Simulation summary

| crystal | space group | case | method | remark | surface ionisation energy [eV] |
|---|---|---|---|---|---|
| ZrTiI4 | Cm | sheet, 1 layer | TM | - | 4.2 |
| YRhO3 | Pnma | (100) surface, ending in 2 O over Y, from the bulk band edges | DFT-HSE06 | - | 5.7 |
| PrAl3(BO3)4 | C2/c | (001) surface, ending in O over O and B, from the bulk band edges | DFT-r2SCAN | 4f levels left out | 7.4 |
| RbAu$_2$AsS$_4$ | No. 23 | (010) surface plane, 11.8 Å film | DFT-r2SCAN | - | 5.8 |
| LiCl | F-43m | (110) surface, 7.7 Å film | DFT (LDA) | - | 7.7 |
| Sn$_2$SbTe$_3$ | No. 164 | (10-11) surface plane | DFT-r2SCAN | - | 4.4 |
| C18H12F4MnN2O6 | P-1 | (1-10) surface, ending in H (out of CH) over N, C (out of CF), H, C, C, H, C (out of CO2), C, half a plane of H and 2 H, from the bulk band edges | DFT-HSE06 | - | 6.3 |
| Ba$_2$Ga$_2$SiO$_7$ | No. 4 | (001) surface plane, BaO termination above GaO, from the bulk band edges | DFT-HSE06 | - | 6.3 |
| Ba$_3$TaSb$_3$O | No. 62 | (001) surface plane | r²SCAN+rVV10 | - | 3.6 |
| beryllium cadmium zinc telluride BeCdZnTe$_3$ | No. 156 | (11-20) surface plane, 4.3 Å film | DFT-HSE06 | - | 6.1 |
| 4H-AlN | - | (11-20) surface plane | DFT-r2SCAN | - | 5.8 |